Computed values

r²SCAN with HSE06 band edges predicts that interstitial Li in KH (space group Fm-3m) has a transition level above valence band (+1/0) of 4.36 eV and a transition level below conduction band (+1/0) of 0.14 eV.

HSE06 hybrid DFT gives a vacancy of O next to interstitial H in bixbyite In2O3 (space group Ia-3) (remark: the atom fills the vacancy) a transition level above valence band (+3/+1) of 2.02 eV and a transition level below conduction band (+3/+1) of 0.58 eV.

r²SCAN with HSE06 band edges gives interstitial H in Cu2HgIn2S5 (space group Cm) a transition level above valence band (+1/0) of 0.74 eV and a transition level below conduction band (+1/0) of 0.01 eV.

HSE06 hybrid DFT predicts that interstitial H in YAlF6 (space group Fm-3m) has a transition level above valence band (+1/-1) of 6.43 eV and a transition level below conduction band (+1/-1) of 3.14 eV.

HSE06 hybrid DFT predicts that Mg on Al's site in BaAl2(P2O7)2 (space group P-1) (remark: further charges may be stable) has a transition level above valence band (0/-1) of 0.74 eV and a transition level below conduction band (0/-1) of 6.74 eV.

HSE06 hybrid DFT gives substitutional fluorine on the selenium site (F_Se) in Si₂Se₃S (space group Cm) (Wyck. 2a, frac. coords. 0.12 0 0.35) a transition level above valence band (+1/0) of 1.12 eV, a transition level below conduction band (+1/0) of 1.78 eV, a transition level above valence band (0/-1) of 2.03 eV and a transition level below conduction band (0/-1) of 0.86 eV.

DD-RSH-CAM predicts that the hydrogen interstitial (Hᵢ) in Bi₂Te₂O₅(TeO₃)₂ (space group P2₁/c) has a transition level above valence band (+1/-1) of 3.65 eV and a transition level below conduction band (+1/-1) of 1.17 eV.

HSE06 hybrid DFT predicts that a vacant oxygen site (Vac_O) in bismuth orthoborate (BiBO₃) (space group P2₁/c) (4e (0.26, 0.02, 0.36)) (remark: further charges may be stable) has a transition level above valence band (+2/0) of 2.79 eV, a transition level below conduction band (+2/0) of 1.64 eV, a transition level above valence band (0/-2) of 3.34 eV and a transition level below conduction band (0/-2) of 1.09 eV.

HSE06 hybrid DFT gives a scandium self-interstitial (Scᵢ) in Y₃ScO₆ (space group Ia3̄) a transition level above valence band (0/-1) of 4.88 eV, a transition level below conduction band (0/-1) of 0.48 eV, a transition level above valence band (-1/-2) of 5.21 eV and a transition level below conduction band (-1/-2) of 0.16 eV.

HSE06 hybrid DFT predicts that a tellurium self-interstitial (Teᵢ) in MgCd₃Te₄ (space group P4̄3m) (remark: further charges may be stable) has a transition level above valence band (+2/0) of 0.34 eV and a transition level below conduction band (+2/0) of 1.66 eV.

HSE06 hybrid DFT predicts that a nitrogen self-interstitial (Nᵢ) in boron nitride (BN) (space group F4̄3m) has a transition level above valence band (+1/0) of 1.29 eV, a transition level below conduction band (+1/0) of 4.51 eV, a transition level above valence band (0/-1) of 3.34 eV and a transition level below conduction band (0/-1) of 2.46 eV.

r2SCAN meta-GGA gives F on O's site in amorphous Zr2Al2O7 (mean over sites) (remark: the same calculation in HSE06 failed its lab check; a learned potential made the glass) a transition level above valence band (+1/0) of 3.56 eV, a transition level above valence band (0/-1) of 3.92 eV and a transition level above valence band (+1/-1) of 3.74 eV.